{"formula": "AlPd6Y12", "sg": "Im-3", "xc": "Meep, on r²SCAN", "polarization extinction ratio (PER) of the wire grid at 365 nm [dB]": 18.2, "wire grid polarizer transmission (365 nm) [%]": 62}
{"formula": "ReSi12Ti3W2", "sg": "C222", "xc": "Meep, on r²SCAN", "remark": "a lower bound", "polarization extinction ratio (PER) of the wire grid at 365 nm [dB]": 67.6}
{"formula": "AlGe3Mo2", "sg": "C2", "xc": "Meep, on r²SCAN", "polarization extinction ratio (PER) of the wire grid at 365 nm [dB]": 53.0, "wire grid polarizer transmission (365 nm) [%]": 56}
{"formula": "BDy3Pb", "sg": "Pm-3m", "xc": "Meep, on r²SCAN", "polarization extinction ratio (PER) of the wire grid at 365 nm [dB]": 41.5, "wire grid polarizer transmission (365 nm) [%]": 63}
{"formula": "ScHf2Sb", "sg": "I-4", "xc": "Meep, on r²SCAN", "polarization extinction ratio (PER) of the wire grid at 365 nm [dB]": 25.2, "wire grid polarizer transmission (365 nm) [%]": 65}
{"formula": "Pt6Sr2Zn3", "sg": "R-3c", "xc": "Meep, on r²SCAN", "polarization extinction ratio (PER) of the wire grid at 365 nm [dB]": 27.6, "wire grid polarizer transmission (365 nm) [%]": 66}